Task: estimate the r2SCAN result for hexagonal IrRuInBa3O9 [P6_3mc].
Answer: bulk modulus divided by modulus of rigidity 2.91, compressional wave velocity 4.96 km s⁻¹, sound velocity vT (shear mode) 2.41 km s⁻¹, Debye-averaged speed of sound 2.70 km s⁻¹, Debye temperature 333 K and minimum lattice contribution to the thermal conductivity 0.93 W m⁻¹ K⁻¹

Task: estimate the r2SCAN+U result for trigonal TcFe2Ba3O9 [P-3m1].
Answer: ⟨q_Bader⟩(Ba) 1.59 e, ⟨q_Bader⟩(Fe) 1.88 e, ⟨q_Bader⟩(Tc) 2.48 e and ⟨q_Bader⟩(O) -1.22 e

Q: What does r2SCAN+U give for trigonal NpFePbO6 [P-31c]?
A: The in-plane electron effective mass m*ab is 48 mₑ and the effective mass of electrons along the crystallographic c axis is 43 mₑ.

Task: estimate the r2SCAN with spin–orbit coupling result for holes in SbO2F [Cc] (remark: The holes are so heavy that they may hop rather than move in bands, which the calculation assumes).
Answer: maximum S²σ/τ at 300 K 14 ×10¹⁰ W/(m K² s), maximum S²σ/τ at 600 K 19 ×10¹⁰ W/(m K² s) and maximum S²σ/τ at 900 K 18 ×10¹⁰ W/(m K² s)

Task: estimate the vdW-DF3-opt2 result for magnesium incorporated on the aluminum sublattice (Mg(Al)) in perovskite AlTi3C (substituted fraction x = 1/8) (remark: doubtful: it includes the strain energy of another functional's geometry).
Answer: substitution energy 1.17 eV

Q: What does r2SCAN give for tetragonal Sn5Pd5Ta4 [I-4]?
A: The magnetization M is 0.00 μB/atom.

Task: estimate the r2SCAN result for monoclinic Mg3PdO8B2 [C2/m].
Answer: phonon contribution to the Helmholtz free energy (T = 50 K) 95 meV/atom, phonon contribution to the Helmholtz free energy (T = 100 K) 95 meV/atom, phonon contribution to the Helmholtz free energy (T = 200 K) 90 meV/atom, phonon contribution to the Helmholtz free energy (T = 298 K) 80 meV/atom, phonon contribution to the Helmholtz free energy (T = 600 K) 17 meV/atom and phonon contribution to the Helmholtz free energy (T = 1000 K) -117 meV/atom

Task: estimate the SevenNet-l3i5 (machine-learned potential) result for Au2GaSb2 [Cmc21] (remark: without LO-TO splitting).
Answer: highest optical phonon frequency at Γ 167 cm-1

Task: estimate the PBEsol result for trigonal AlGa2BSb4 [P3m1].
Answer: formation energy per atom 0.14 eV per atom

Q: What does r2SCAN give for the (20-21) surface of ScZrTc4 [P63mc]?
A: The surface formation energy is 2.60 J m⁻².

Task: estimate the r2SCAN+rVV10 result for tetragonal Ir4Si5 [P-4c2].
Answer: volume per atom 14.8 Å3/atom

Q: What does r2SCAN give for tetragonal Tb4Na5Si4O16F [I-4]?
A: The max. EO coefficient rij is 0.30 pm/V, the maximum electro-optic figure of merit n³r is 1.52 pm/V and the largest n³r divided by the dielectric constant along the field is 0.13 pm/V.

Q: What does r2SCAN give for tetragonal Sn2La4O [I4/mmm]?
A: The net spin moment with SOC is 1.55 μB per formula unit.

Q: What does r2SCAN give for cubic perovskite rubidium cadmium fluoride?
A: The conduction-band density-of-states effective mass is 0.45 mₑ, the NC (300 K) is 7.6e+18 cm^-3, the energy difference between the first and second conduction bands is 4.72 eV, the valence-band hole effective mass is 1.1 mₑ, the density-of-states mass md* for holes is 6.9 mₑ and the valence band effective density of states Nv at 300 K is 4.6e+20 cm^-3.

Task: estimate the r2SCAN with spin–orbit coupling result for holes in the valence band of orthorhombic ordered Ga0.5Al0.5PS4 [P222].
Answer: absolute Seebeck coefficient S(T = 300 K) at doping level N = 1e+18 cm⁻³ 586 uV/K, absolute Seebeck coefficient S(T = 300 K) at doping level N = 1e+19 cm⁻³ 389 uV/K, absolute Seebeck coefficient S(T = 300 K) at doping level N = 1e+20 cm⁻³ 203 uV/K and absolute Seebeck coefficient S(T = 300 K) at doping level N = 1e+21 cm⁻³ 69 uV/K

Q: What does r2SCAN give for orthorhombic Mo3TaTi2 [Cmmm]?
A: The ε″ (interband, 0.5 eV) is 84, the ε″ (interband, 0.75 eV) is 33, the ε″ (interband, 1 eV) is 23, the ε″ (interband, 1.25 eV) is 26, the ε″ (interband, 1.5 eV) is 14 and the ε″ (interband, 2 eV) is 15.

Task: estimate the r2SCAN result for tetragonal ScCuGeS4 [I-4] (remark: without LO-TO splitting).
Answer: highest optical phonon frequency at Γ 376 cm-1

Q: What does r2SCAN give for trigonal ordered Rb1.5K0.5MgH4 [P-3m1]?
A: The ab-plane hole mass is 5.2 mₑ and the effective hole mass along the crystallographic c axis is 2.0 mₑ.

Task: estimate the r2SCAN result for Rb4V6O12(TeO6)(TeO3)2 [R-3c].
Answer: conduction-band density-of-states effective mass 10 mₑ, NC (300 K) 8e+20 cm^-3, energy difference between the first and second conduction bands 0.00 eV, valence-band hole effective mass 18 mₑ, density-of-states mass md* for holes 9.3 mₑ and valence band effective density of states Nv at 300 K 7.1e+20 cm^-3

Task: estimate the r2SCAN+U result for tetragonal CoCuYBaO5 [P4mm].
Answer: barium electric field gradient (Vzz) 6.51 ×10²¹ V/m², ηQ(Ba) 0.00, Ba quadrupolar coupling magnitude 37.2 MHz, highest Ba NQR frequency 18.6 MHz, yttrium electric field gradient (Vzz) -1.52 ×10²¹ V/m² and ηQ(Y) 0.00

Q: What does r2SCAN give for monoclinic HfCa4As4 [C2/c]?
A: The volume per atom is 23.8 Å3/atom.

Q: What does HSE06 give for indium incorporated on the lead sublattice (In(Pb)) (site 3 of 8) in triclinic ordered PbS0.625Se0.375 [P1] (substituted fraction x = 1/16)?
A: The calculated widest band gap in the vicinity of the Fermi level is 0.811 eV and the calculated E_LUMO − E_HOMO is 0.000 eV.

Q: What does r2SCAN give for tetragonal Ru2HfY [P4/mmm]?
A: The absorption cross section per unit volume of a small sphere in water from 400 to 700 nm is 14 μm²/μm³ and the absorption cross section per unit volume of a small sphere in water from 700 to 1350 nm is 7.0 μm²/μm³.

Task: estimate the HSE06 result for tetragonal CdBaAsF [P4/nmm].
Answer: ε_inf 6.90, optical index n 2.63, birefringence 0.636, below-gap reflectance 0.201 and αe 14.9 Å³ per formula unit